{"compound": "Ba4SeS3", "space_group": "Cmmm", "method": "r2SCAN+rVV10", "modulus of elasticity in shear [GPa]": 25.7, "Young's modulus (Y) [GPa]": 64.9, "Poisson's ratio": 0.26, "density ρ [g/cm3]": 4.49, "K [GPa]": 45.0, "universal anisotropy index (5G_V/GR + KV/KR − 6)": 1.0}
{"compound": "La₃MnON₄", "space_group": "#140", "method": "DFT (r2SCAN)", "modulus of elasticity in shear [GPa]": 73, "Young's modulus (Y) [GPa]": 189}
{"compound": "CoPd3Ge4", "space_group": "Pm", "method": "DFT (r2SCAN)", "modulus of elasticity in shear [GPa]": 58.0, "Young's modulus (Y) [GPa]": 152, "Poisson's ratio": 0.31, "density ρ [g/cm3]": 9.04, "K [GPa]": 132, "universal anisotropy index (5G_V/GR + KV/KR − 6)": 1.4}
{"compound": "Mg₃FeAl₁₂Si₄O₂₄(BO₃)₄", "space_group": "#6", "method": "r2SCAN+U", "modulus of elasticity in shear [GPa]": 86.2, "Young's modulus (Y) [GPa]": 218, "Poisson's ratio": 0.26, "density ρ [g/cm3]": 3.00, "K [GPa]": 151, "universal anisotropy index (5G_V/GR + KV/KR − 6)": 0.55}